At the r2SCAN level, Ca3GaAl3 (C2/m) shows a mean Bader basin volume (Ca) of 16.0 Å³, a mean Bader basin volume (Ga) of 32.7 Å³ and a mean Bader basin volume (Al) of 32.3 Å³. At the r2SCAN level, La6Au3N (P2_1/c, #14) shows a mean Bader basin volume (La) of 27.3 Å³, a mean Bader basin volume (Au) of 36.6 Å³ and a mean Bader basin volume (N) of 15.6 Å³. At the r2SCAN+rVV10 level, AlTeI (C2/m, #12) shows a mean Bader basin volume (Al) of 8.0 Å³, a mean Bader basin volume (Te) of 48.4 Å³ and a mean Bader basin volume (I) of 51.5 Å³. According to r2SCAN, UAl (Pmma) has a mean Bader basin volume (U) of 21.1 Å³ and a mean Bader basin volume (Al) of 15.8 Å³. According to r2SCAN+rVV10, Mg3BiSb (P-1, #2) has a mean Bader basin volume (Mg) of 8.1 Å³, a mean Bader basin volume (Bi) of 63.6 Å³ and a mean Bader basin volume (Sb) of 63.0 Å³. At the r2SCAN+U level, Ce2Br2Cl3 (C2/m) shows a mean Bader basin volume (Ce) of 21.3 Å³, a mean Bader basin volume (Br) of 33.8 Å³ and a mean Bader basin volume (Cl) of 26.9 Å³. According to r2SCAN, Sc3FeAg (P2_1/m, #11) has a mean Bader basin volume (Sc) of 14.2 Å³, a mean Bader basin volume (Fe) of 24.4 Å³ and a mean Bader basin volume (Ag) of 35.0 Å³. According to r2SCAN, TiPt3Al2 (P-3m1, #164) has a mean Bader basin volume (Ti) of 9.3 Å³, a mean Bader basin volume (Pt) of 23.4 Å³ and a mean Bader basin volume (Al) of 5.3 Å³. According to r2SCAN, NaIn5S8 (F-43m, #216) has a mean Bader basin volume (Na) of 9.1 Å³, a mean Bader basin volume (In) of 16.4 Å³ and a mean Bader basin volume (S) of 29.8 Å³. At the r2SCAN level, Y4Ir7Sn6 (Im-3m) shows a mean Bader basin volume (Y) of 14.3 Å³, a mean Bader basin volume (Ir) of 22.7 Å³ and a mean Bader basin volume (Sn) of 19.5 Å³. According to r2SCAN, CrPt8 (I4/mmm, #139) has a mean Bader basin volume (Cr) of 9.2 Å³ and a mean Bader basin volume (Pt) of 15.8 Å³. According to r2SCAN, YFe6Ga6 (Immm) has a mean Bader basin volume (Y) of 14.3 Å³, a mean Bader basin volume (Fe) of 12.8 Å³ and a mean Bader basin volume (Ga) of 15.6 Å³. At the r2SCAN level, CaGd2B10O19 (C2, #5) shows a mean Bader basin volume (Ca) of 11.5 Å³, a mean Bader basin volume (Gd) of 14.6 Å³, a mean Bader basin volume (B) of 1.3 Å³ and a mean Bader basin volume (O) of 13.6 Å³. At the r2SCAN level, PdIn5S8 (F-43m) shows a mean Bader basin volume (Pd) of 22.2 Å³, a mean Bader basin volume (In) of 16.1 Å³ and a mean Bader basin volume (S) of 26.5 Å³. At the r2SCAN level, Rb2RuO2F4 (C2/m) shows a mean Bader basin volume (Rb) of 24.0 Å³, a mean Bader basin volume (Ru) of 9.4 Å³, a mean Bader basin volume (O) of 15.3 Å³ and a mean Bader basin volume (F) of 14.5 Å³. According to r2SCAN, CaZn (Pnma, #62) has a mean Bader basin volume (Ca) of 17.0 Å³ and a mean Bader basin volume (Zn) of 35.6 Å³. According to r2SCAN, BaNiSe2 (P4/nmm, #129) has a mean Bader basin volume (Ba) of 26.8 Å³, a mean Bader basin volume (Ni) of 12.6 Å³ and a mean Bader basin volume (Se) of 30.6 Å³. At the r2SCAN level, Rb3Cd2Cl2F5 (I4/mmm) shows a mean Bader basin volume (Rb) of 25.4 Å³, a mean Bader basin volume (Cd) of 14.2 Å³, a mean Bader basin volume (Cl) of 33.8 Å³ and a mean Bader basin volume (F) of 15.4 Å³. At the r2SCAN level, Pr2Ta3O8Se2 (Pnnm, #58) shows a mean Bader basin volume (Pr) of 17.0 Å³, a mean Bader basin volume (Ta) of 10.6 Å³, a mean Bader basin volume (O) of 13.0 Å³ and a mean Bader basin volume (Se) of 28.2 Å³. At the r2SCAN+rVV10 level, Rb2Hg2SnI4 (I4/mmm, #139) shows a mean Bader basin volume (Rb) of 30.6 Å³, a mean Bader basin volume (Hg) of 33.7 Å³, a mean Bader basin volume (Sn) of 23.8 Å³ and a mean Bader basin volume (I) of 49.1 Å³. At the r2SCAN level, Y3As2S (Immm, #71) shows a mean Bader basin volume (Y) of 15.5 Å³, a mean Bader basin volume (As) of 32.9 Å³ and a mean Bader basin volume (S) of 28.8 Å³. At the r2SCAN level, CaZn2Al6 (P4/mmm, #123) shows a mean Bader basin volume (Ca) of 14.1 Å³, a mean Bader basin volume (Zn) of 23.8 Å³ and a mean Bader basin volume (Al) of 16.2 Å³. At the r2SCAN level, La2MgSi2 (P4/mbm, #127) shows a mean Bader basin volume (La) of 24.8 Å³, a mean Bader basin volume (Mg) of 15.4 Å³ and a mean Bader basin volume (Si) of 31.3 Å³. At the r2SCAN+rVV10 level, Se2S (C2, #5) shows a mean Bader basin volume (Se) of 26.8 Å³ and a mean Bader basin volume (S) of 24.7 Å³.